Simulation summary

## triclinic AgSb<sub>2</sub>F<sub>12</sub> (silver(II) hexafluoroantimonate) (P-1, #2), (101) slab, 2 F termination above F
r2SCAN+rVV10 results
computed gap at face: 1.14 eV

## triclinic C<sub>6</sub>H<sub>18</sub>Cl<sub>2</sub>N<sub>2</sub>O<sub>4</sub> (P1, #1)
r2SCAN+rVV10 results
electron density of states mass: 10 m_e
effective density of conduction states at 300 K: 7.9e+20 per cm³
distance to the next conduction band: 1.01 eV
hole mass: 4.4 m_e
hole density of states mass: 8.1 m_e
effective density of valence states at 300 K: 5.8e+20 per cm³

## rhombohedral K<sub>6</sub>PtAs<sub>2</sub> (R-3m, #166)
r2SCAN+rVV10 results
interband onset: 0.35 eV
sunlight absorbed by an opaque piece: 72 %
daylight through a 10 nm film: 51 %
width of hyperbolic range: 0.25 eV
mean interband ε2 from 800 to 2500 nm: 3.4

## rhombohedral SrSb<sub>2</sub>SnO<sub>6</sub> (R3, #146), +4.5% uniaxial strain along [0001], other dimensions held
HSE12 results
computed smallest direct gap: 4.768 eV

## trigonal InGa<sub>7</sub>Se<sub>6</sub>S<sub>2</sub> (P3m1, #156), -1% uniaxial strain along [11-20]
r2SCAN+D3(BJ) results
lattice constant a: 3.739 Å
lattice constant c: 32.19 Å
density: 4.891 g/cm³
mean distance to the nearest neighbour: 2.440 Å
shortest distance from Ga to its first shell of neighbours: 2.368 Å
longest distance from Ga to its first shell of neighbours: 2.605 Å

## orthorhombic V<sub>3</sub>Fe<sub>2</sub>Pt<sub>3</sub> (Immm, #71)
DFT (r2SCAN) results
mean Bader charge (V): 1.10 e
mean Bader charge (Fe): 0.19 e
mean Bader charge (Pt): -1.23 e

## tetragonal FrNa<sub>2</sub>AsTe<sub>4</sub> (I-42m, #121)
TASK results
hole mass (harmonic mean over directions): 1.402 m_e

## monoclinic Cs<sub>2</sub>RbHg<sub>3</sub>F<sub>12</sub> (C2, #5)
DFT (r2SCAN) results
electron density of states mass: 5.1 m_e
effective density of conduction states at 300 K: 2.9e+20 per cm³
distance to the next conduction band of its spin: 0.07 eV
hole mass: 5.4 m_e
hole density of states mass: 7.1 m_e
effective density of valence states at 300 K: 4.8e+20 per cm³

## monoclinic KLuGeSe<sub>3</sub> (P2<sub>1</sub>/m, #11)
hybrid DFT (HSE06) results
computed band gap: 1.52 eV

## monoclinic Fe<sub>4</sub>Rh<sub>2</sub>Pd<sub>2</sub>Pt (C2/m, #12)
DFT (r2SCAN) results
field gradient Vzz (Rh): -1.17 ×10²¹ V/m²
field gradient Vzz (Pd): 1.59 ×10²¹ V/m²
field gradient's asymmetry (Pd): 0.02
quadrupole coupling size (Pd): 25.3 MHz
highest NQR line (Pd): 7.60 MHz

## monoclinic BiPd<sub>2</sub>ZrS<sub>6</sub> (P2<sub>1</sub>/c, #14)
r2SCAN+rVV10 results
net magnetic moment: 0.00 μB/atom

## tetragonal LaCe<sub>2</sub>O<sub>4</sub>I (P4/mmm, #123)
r2SCAN+U results
mean electron effective mass: 1.40 m_e